| crystal | space group | method | result |
|---|---|---|---|
| HfV$_2$C$_2$ | Immm, No. 71 | PET-MAD-S 1.6 (machine-learned potential) | unit cell volume (10 atoms) 121.1 Å³ |
| In$_3$Ga$_2$P$_5$ | R$\bar{3}$m, No. 166 | r²SCAN | volume of the unit cell (hexagonal axes) 573.5 Å³; number of atoms in the cell 30 |
| cadmium antimonide | Pbca, No. 61 | PET-MAD-S 1.6 (machine-learned potential) | unit-cell volume (16 atoms) 468.8 Å³ |
| LiNbN$_2$ | I$\bar{4}$2d, No. 122 | r²SCAN | unit cell volume (16 atoms) 209.6 Å³ |